Simulation summary

Task: estimate the r2SCAN result for orthorhombic Ba2GaLaS5 (Pnma, #62).
Answer: total magnetic moment 0.00 μB per formula unit

Task: estimate the r2SCAN result for AgGa5O8 (F-43m).
Answer: total spin moment 0.00 μB per formula unit

Q: What does r2SCAN give for MgGeO3 (Pna21)?
A: The total magnetic moment is 0.00 μB per formula unit.

Q: What does PBEsol give for Ru3MnO8 (C2/m) (remark: another spin order may be lower)?
A: The net magnetic moment per f.u. is 1.79 μ_B.

Q: What does LDA give for orthorhombic AgAu2Co (Pmm2, #25) (remark: another spin order may be lower)?
A: The total magnetic moment per formula unit is 1.75 μB.

Task: estimate the r2SCAN+rVV10 result for orthorhombic BMoTi (Cmcm, #63).
Answer: net moment per formula unit 0.00 μB

Task: estimate the PBE result for cubic Ac2MgTl (Fm-3m, #225).
Answer: net magnetic moment per f.u. 0.00 μ_B

Q: What does r2SCAN give for tetragonal Ir3NiSi2 (P-4m2, #115)?
A: The net moment is 0.00 μB/formula unit.

Q: What does r2SCAN+rVV10 give for hexagonal Pb7S2Ta (P-6m2, #187)?
A: The total magnetic moment is 0.00 μB per formula unit.

Task: estimate the r2SCAN result for orthorhombic Fe3O3S2Sr2 (Pbam, #55) (remark: other calculations of this phase find no net moment).
Answer: magnetic moment 11.62 μB/formula unit

Q: What does rev-vdW-DF2 give for trigonal F2Ga3O6Sb (P-31c, #163)?
A: The net magnetic moment per f.u. is 0.00 μ_B.

Q: What does r2SCAN give for tetragonal AsGdOZn (P4/nmm, #129)?
A: The total magnetic moment is 0.00 μB per formula unit.